DFT results

* As1 Au3 Te3 (space group R3m), on the lattice of Tl3AsTe3: DFT (PBEsol) mean nearest-neighbour (NN) spacing 2.694 Å, avg. NN distance at the Au site (14 neighbors) 3.865 Å
* Mg2 Mn1 O6 W1 (space group P21/c), no spin: r2SCAN meta-GGA lattice parameter a 5.044 Å, b-axis length 5.250 Å, unit cell dimension c 8.892 Å, ρ_calc 6.507 g/cm3, mean nearest-neighbour (NN) spacing 1.956 Å
* ScZn on 6H-SiC(0001): r2SCAN with HSE06 band edges (remark: this method failed its lab check) electron Schottky barrier 1.16 eV, hole Schottky barrier 1.75 eV
* Sc5 Zn3 (space group P4/mmm): r2SCAN meta-GGA density of states at the Fermi level 0.68 per eV per atom
* Au2 Ba1 O8 Sr4 (space group I4/mmm), substitutional vanadium impurity at the strontium site: r2SCAN with HSE06 band edges ε(+/3+) − E_v 0.56 eV, E_c − ε(+/3+) 2.46 eV, ε(0/+) − E_v 1.79 eV, E_c − ε(0/+) 1.23 eV
* ordered CoS0.25Se0.75 (space group Pmn21): MS0 electronic DOS in a window of about ±0.4 eV centered on the Fermi energy 0.420 states/eV per atom
* Sc2ZnGa5 (space group Pbam): r2SCAN meta-GGA mean Sc Bader volume 11.1 Å³, mean Zn Bader volume 16.4 Å³, mean Ga Bader volume 18.8 Å³
* Zr5Ge3B (space group P63/mcm): r2SCAN meta-GGA reflectance at 450 nm 49 %, reflectance at 550 nm 51 %, reflectance at 633 nm 47 %, reflectance at 650 nm 47 %
* Ba1 Ni2 P4 (space group Immm): r2SCAN meta-GGA T_c (μ* = 0.10) 0.00 K, T_c (μ* = 0.16) 0.00 K
* N1 S1 Y1 Zn1 (space group R-3m): rVV10 frequency of the lowest Γ-point optical mode (negative values denote imaginary frequencies) 49.64 1/cm
* Ge2 Nb1 Sc2 (space group P4/mbm): r2SCAN meta-GGA mean net atomic charge of Sc from Bader analysis 1.50 e, mean net atomic charge of Nb from Bader analysis 0.15 e, mean net atomic charge of Ge from Bader analysis -1.57 e
* Pd3 Pt2 Sr1 (space group P6/mmm): r2SCAN meta-GGA C_abs/V of a small sphere in water (400–700 nm) 17 μm²/μm³, C_abs/V of a small sphere in water (700–1350 nm) 4.2 μm²/μm³
* Rh1 Ru1 Sc1 Ta1 (space group F-43m): r2SCAN meta-GGA unscreened plasma frequency 4.42 eV, root-mean-square Fermi velocity 3.88 ×10⁵ m/s, resistivity–mean free path product (ρλ) 10.4 ×10⁻¹⁶ Ω m²
* neptunium monoarsenide (NpAs) (space group Fm-3m): r2SCAN meta-GGA energy above hull (E_hull) 0.0 meV atom⁻¹, cohesive energy 5.02 eV per atom, ρ_calc 9.88 g/cm3, E_form (SOC) -1.342 eV per atom
* Bi2 Na3 Se6 V1 (space group C2/m): r2SCAN+rVV10 magnetization 0.079 T
* YbPdP (space group I41md): r2SCAN meta-GGA 5d-projected electron count per Yb site in the occupied bands 1.8, 4f-projected electron count per Yb site in the occupied bands 13.7, band center ε_4f − E_F of occupied Yb states -0.59 eV, 4d-projected electron count per Pd site in the occupied bands 9.2, band center ε_4d − E_F of occupied Pd states -3.84 eV, 3p-projected electron count per P site in the occupied bands 3.7
* Al1 C2 Sb1 Sc4 (space group P-6m2): r2SCAN meta-GGA Sc 3d PDOS at E_F (states/eV/Sc atom) 0.33, Al 3p PDOS at E_F (states/eV/Al atom) 0.32, C 2p PDOS at E_F (states/eV/C atom) 0.016, Sb 5s PDOS at E_F (states/eV/Sb atom) 0.014, Sb 5p PDOS at E_F (states/eV/Sb atom) 0.29
* Pd1 Si1 Ti1 (space group Pnma), holes in the valence band: r2SCAN + spin-orbit coupling (remark: The undoped crystal's own electrons and holes change the coefficient by 10 μV/K or more up to 10²¹ per cm³ at 300 K, up to 10²¹ at 600 K and up to 10²¹ at 900 K, and the second set's often at heavier doping and lower temperature too. Those values hang on the overlap, and on giving electrons and holes the same relaxation time. HSE06 gives these bands no gap) thermopower at room temperature for a doping level of 1e+18 cm⁻³ 36 uV/K, thermopower at room temperature for a doping level of 1e+19 cm⁻³ 37 uV/K, thermopower at room temperature for a doping level of 1e+20 cm⁻³ 47 uV/K, thermopower at room temperature for a doping level of 1e+21 cm⁻³ 56 uV/K
* Co8Ga (space group I4/mmm), interstitial Ne: r2SCAN meta-GGA effective volume of one added neon atom 19.4 Å³, ΔM_tot of the cell on adding one Ne atom 1.03 μ_B
* O9 Pb3 Sc4 (space group R-3): EV93 (remark: doubtful) electron effective mass 0.44 m₀
* Ag3SbS4 (space group Pmn21): r2SCAN meta-GGA elastic stiffness constant C11 63.4 GPa, elastic stiffness constant C12 43.4 GPa, elastic stiffness constant C13 36.8 GPa, elastic stiffness constant C22 68.2 GPa, elastic stiffness constant C23 44.3 GPa, elastic stiffness constant C33 81.2 GPa
* As2 Se2 Te1 (space group R3m): HSE06 + spin-orbit coupling undoped Seebeck coefficient at 600 K in the density-of-states scattering model -540 uV/K, undoped Seebeck coefficient at 900 K in the density-of-states scattering model -356 uV/K
* B1 Mo1 Nd1 O6 (space group P21/c): r2SCAN meta-GGA electron effective mass 5.20 m₀
* Ni4 Pt1 Sc1 (space group F-43m): r2SCAN meta-GGA Curie temp. 268 K, T_ord (mean field) 365 K, Weiss constant θ 365 K, magnon bandwidth W 593 meV
* Na3 O6 Sb1 Sr2 (space group C2/m): r2SCAN + spin-orbit coupling r²SCAN energy gap with spin-orbit interaction 3.01 eV
* KTlTaCl6 (space group P-31c): r2SCAN+rVV10 energy above hull (E_hull) 73 meV atom⁻¹, cohesive energy 3.81 eV per atom, ρ_calc 3.89 g/cm3, E_form (SOC) -1.627 eV per atom
* Cs4 Se8 U1 Y3 (space group R-3m): r2SCAN+rVV10 d_NN(Y–Se) 2.89 Å, d_NN(U–Se) 2.95 Å, d_NN(Cs–Se) 3.54 Å
* potassium germanium fluoride (K2GeF6) (space group P-3m1), F_i center, in the growth that favours it most: r2SCAN with HSE06 band edges defect formation energy E^f for a mid-gap Fermi level 2.05 eV
* Al2 Mo4 Nb1 Pt1 (space group Pm): PET-OMAD-S (machine-learned potential) atomic volume 15.3 A^3/atom
* Ir1 Lu1 Si1 (space group Pnma): r2SCAN + spin-orbit coupling (remark: The undoped crystal's own electrons and holes change the coefficient by 10 μV/K or more up to 10²¹ per cm³ at 300 K, up to 10²¹ at 600 K and up to 10²¹ at 900 K, and the second set's often at heavier doping and lower temperature too. Those values, of which some even have their sign reversed, hang on the overlap, and on giving electrons and holes the same relaxation time. HSE06 gives these bands no gap) ratio of a-axis electrical conductivity to relaxation time at room temperature without doping 65 ×10¹⁸ per Ω m s, ratio of a-axis electrical conductivity to relaxation time at 600 K without doping 66 ×10¹⁸ per Ω m s, ratio of a-axis electrical conductivity to relaxation time at 900 K without doping 67 ×10¹⁸ per Ω m s, undoped conductivity σ along lattice vector b divided by scattering time τ at room temperature 140 ×10¹⁸ per Ω m s, undoped conductivity σ along lattice vector b divided by scattering time τ at 600 K 140 ×10¹⁸ per Ω m s, undoped conductivity σ along lattice vector b divided by scattering time τ at 900 K 140 ×10¹⁸ per Ω m s
* ordered Ta0.5Nb0.5N (space group P-6m2), (11-20) facet, 7.3 Å film: r2SCAN meta-GGA mean nearest-neighbour (NN) spacing 2.139 Å, slab thickness between the outermost nuclei 5.741 Å, minimum distance between any two atoms 2.037 Å
* Cd6 S5 Se1 (space group P31m): Stillinger-Weber (force field) (remark: without LO-TO splitting) highest phonon wavenumber at q = 0 (without LO–TO splitting) 378 1/cm